First-principles data

crystal & symmetry & functional & remark & result \\
\hline
Ga2 Ge1 O5 & Pnnm & r²SCAN & - & unit cell volume 393.0 Å³; number of atoms in the cell 32 \\
In1 Lu1 Se2 & Cm & PET-OMAD-S (machine-learned potential) & - & volume of the conventional unit cell 209.0 Å³; number of atoms in the cell 8 \\
Cl6 K2 Mn1 V1 & P21/c & GGA-PBE & - & unit cell volume 489.6 Å³; number of formula units Z 2 \\
Ga1 In1 S2 & R3m & LDA & - & volume of the conventional unit cell (hexagonal axes, 12 atoms) 271.2 Å³ \\
F1 H1 O1 Sr1 & P63mc & LDA & doubtful: it relaxed to a cell whose proportions differ from the given one's by over 8% & cell volume 97.28 Å³; number of atoms in the cell 8 \\
Mn2FeCo3Ni6 & Pmm2 & GGA-PBE & - & unit cell volume 134.8 Å³; number of formula units Z 1 \\
NiAs-type NiTe & P63/mmc & PET-OMAD-S (machine-learned potential) & - & unit cell volume 71.62 Å³; number of formula units Z 2 \\
Lu1 Ni3 & P-4m2 & r²SCAN & - & unit cell volume 162.1 Å³; number of formula units Z 3 \\
C1 W1 Zr1 & P3m1 & GGA-PBE & - & unit-cell volume 43.51 Å³; number of atoms in the cell 3 \\
Ir1 Rh2 Ta1 & P4/mmm & PET-OMAD-S (machine-learned potential) & - & cell volume 57.35 Å³; number of formula units Z 1 \\
Co1 Pb1 Rh1 Ti1 & F-43m & HSE & not the ground state & volume of the unit cell (Z = 4) 251.8 Å³ \\
Ge3 S5 Sn2 & C2/m & vdW-DF & - & unit cell volume 483.4 Å³; number of formula units Z 2 \\